Computed values

With MACE-MPA-0 (machine-learned potential), we obtain for HgPbGe4Se4Te2 in #8 a volume of the unit cell of 631.5 Å³, a number of atoms in the cell of 24 and a volume per atom of 26.31 Å³.
With rev-vdW-DF2, we obtain for AgBiNH in R3m a unit-cell volume (hexagonal axes) of 190.7 Å³, a number of atoms in the cell of 12 and a volume per atom of 15.89 Å³.
Calculations on Cd2ZnSe2Te in #119 with hybrid DFT (HSE06) yield a volume of the unit cell (Z = 2) of 346.2 Å³.
With BEEF-vdW, we obtain for AgInSn in #10 a conventional cell volume of 150.3 Å³, a number of formula units Z of 2 and a volume per atom of 25.05 Å³.
Calculations on TaFeAuAl in #216 with hybrid DFT (HSE06) (remark: not the ground state) yield a unit cell volume (16 atoms) of 250.7 Å³.
Calculations on MoN2 in #187 with optB86b-vdW yield a unit cell volume of 28.36 Å³, a number of formula units Z of 1 and a volume per atom of 9.454 Å³.
With DFT-LDA, we obtain for Al3InS4F4 in #156 a volume of the conventional unit cell of 223.4 Å³ and a number of formula units Z of 1.
Calculations on ScTiAl2O6 in #146 with MACE-MPA-0 (machine-learned potential) yield a unit cell volume (hexagonal axes) of 293.3 Å³ and a number of formula units Z of 3.
Calculations on Ga3AlSb4 in Pm with PET-OMat-S+D3(BJ) (machine-learned potential) yield a cell volume of 231.5 Å³ and a number of formula units Z of 1.
Calculations on MgBeTe2 in Pna21 with DFT (r2SCAN) yield a volume of the unit cell of 444.8 Å³ and a number of atoms in the cell of 16.
With DFT (PBEsol), we obtain for Sr2CuO4 in I4/mmm a unit cell volume of 178.8 Å³ and a number of atoms in the cell of 14.
Calculations on Cu3Sc2InO6 in C2/m with optPBE-vdW yield a unit cell volume (Z = 2) of 326.0 Å³.
With PET-OMat-S+D3(BJ) (machine-learned potential), we obtain for Zn8SeTe7 in #25 a volume of the unit cell (16 atoms) of 439.6 Å³.
With DFT (PBEsol), we obtain for BiSbSi2O7 in C2 a conventional cell volume of 297.1 Å³ and a number of formula units Z of 2.
Calculations on Ba2TaBN4 in I-4 with DFT (r2SCAN) yield a unit cell volume (Z = 2) of 243.5 Å³.
Calculations on Hf7Co6 in #166 with DFT (PBEsol) yield a unit cell volume (hexagonal axes) of 597.1 Å³ and a number of formula units Z of 3.